Simulation summary

Q: What does r2SCAN+rVV10 give for CsCuTe4 (space group P21/c)?
A: The magnetic moment is 0.00 μB per formula unit.